Task: estimate the r2SCAN+rVV10 result for Zr2SiPS2 [P-4m2].
Answer: total spin moment 0.00 μB per formula unit

Q: What does rev-vdW-DF2 give for CuFeOS [P4/nmm] (remark: another spin order may be lower)?
A: The magnetic moment is 3.96 μB/formula unit.

Task: estimate the revTPSS result for cobalt(II) chromate [Pnma] (remark: other calculations of this phase find no net moment).
Answer: net magnetic moment 1.00 μB per formula unit

Q: What does DFT (r2SCAN) give for CaY2Mg9 [R-3m]?
A: The magnetic moment is 0.90 μB per formula unit.

Q: What does DFT (r2SCAN) give for UHTe [P4/nmm]?
A: The total magnetic moment is 3.0 μB per formula unit.

Task: estimate the DFT (r2SCAN) result for gamma-titanium aluminide [P4/mmm] (remark: the magnetic order is undecided).
Answer: total spin moment 0.00 μB/formula unit

Task: estimate the DFT (r2SCAN) result for BaY2Pd3 [Cmcm].
Answer: net moment per formula unit 0.00 μB

Task: estimate the DFT (r2SCAN) result for Ca3Mn2TiO8 [P1] (remark: another spin order may be lower).
Answer: total magnetic moment per formula unit 4.00 μB

Task: estimate the hybrid DFT (HSE06) result for ZnNi₉O₁₀ [P1̄].
Answer: magnetic moment per formula unit 2.0 μB

Task: estimate the DFT (r2SCAN) result for SnGeC [C2/m].
Answer: total magnetic moment per formula unit 0.00 μB

Task: estimate the AM05 result for Fe₄Al₃Ge [P4/mmm] (remark: other calculations of this phase find no net moment).
Answer: magnetic moment 1.62 μB/formula unit

Task: estimate the DFT (r2SCAN) result for Zn₃Ti₂Se₃S₄ [P3̄].
Answer: magnetic moment per formula unit 0.00 μB

Task: estimate the DFT (r2SCAN) result for Y₆HfTcSi₈O₂₈ [P1] (remark: the magnetic order is undecided).
Answer: net moment 5.00 μB/formula unit

Q: What does DFT (r2SCAN) give for Ca₁₂Se₃F₂₀ [C2/m]?
A: The total spin moment is 0.00 μB per formula unit.

Task: estimate the r2SCAN+rVV10 result for La2O2Br [Cmcm].
Answer: magnetic moment 0.00 μB per formula unit

Q: What does DFT (r2SCAN) give for Co2GeS4 [Pnma] (remark: the magnetic order is undecided)?
A: The magnetic moment is 2.00 μB/formula unit.

Task: estimate the DFT (r2SCAN) result for Nb₇Ir₂₂Zn₇ [C2/m].
Answer: net moment 0.00 μB/formula unit

Task: estimate the DFT (r2SCAN) result for CuAl₃O₆ [R3].
Answer: net magnetic moment per formula unit 0.00 μB

Task: estimate the DFT (PBE) result for Fe₅Co₃PtNi [Amm2] (remark: another spin order may be lower).
Answer: net moment 18.75 μB per formula unit

Task: estimate the DFT (PBE) result for CsAg [Pm3̄m].
Answer: total magnetic moment per formula unit 0.00 μB

Task: estimate the vdW-DF3-opt2 result for 1T-nickel ditelluride [P3̄m1].
Answer: total spin moment 0.00 μB per formula unit

Q: What does DFT (r2SCAN) give for Ti3Ru2PdSb3 [Imm2]?
A: The total magnetic moment per formula unit is 0.00 μB.

Task: estimate the DFT (r2SCAN) result for Ba₅Ag₂In [I4/mcm].
Answer: magnetic moment per formula unit 0.43 μB

Q: What does DFT (r2SCAN) give for RbBiO₂ [C2/c]?
A: The total spin moment per formula unit is 0.00 μB.

Q: What does r2SCAN+D3 give for CoSbSe [Pmn2₁]?
A: The magnetic moment per formula unit is 0.00 μB.

Q: What does DFT (r2SCAN) give for La2HfO5 [Pnma]?
A: The magnetic moment per formula unit is 0.00 μB.

Task: estimate the DFT (r2SCAN) result for Ta₂MoFe₆ [P6₃mc].
Answer: magnetic moment per formula unit 14.25 μB

Q: What does DFT (PBE) give for rhenium dioxide [P4₂/mnm]?
A: The total magnetic moment is 0.00 μB/formula unit.

Q: What does r2SCAN+rVV10 give for RbK2Se3 [Amm2]?
A: The total spin moment is 0.00 μB per formula unit.

Task: estimate the DFT (r2SCAN) result for orthorhombic dichromium boride.
Answer: net magnetic moment 0.00 μB per formula unit

Q: What does DFT (r2SCAN) give for CuZn₂AlS₄ [I4̄]?
A: The magnetic moment is 0.00 μB per formula unit.

Q: What does DFT (PBEsol) give for Hf3In2C2 [P-3m1]?
A: The net magnetic moment per formula unit is 0.00 μB.